Simulation summary

| Crystal | Space group | Theory | Result |
|---|---|---|---|
| CoCuAl2 | P4/mmm | BLYP | magnetic moment per formula unit 0.39 μB |
| WCo | P-6m2 | DFT-PBEsol | net moment per formula unit 0.42 μB |